{"compound": "InAsTe3", "space_group": "R3m", "method": "r2SCAN+rVV10", "net magnetic moment [μB/formula unit]": 0.00}
{"compound": "HfVSe3Te", "space_group": "Cm", "method": "rVV10", "remark": "another spin order may be lower", "magnetic moment [μB/formula unit]": 1.25}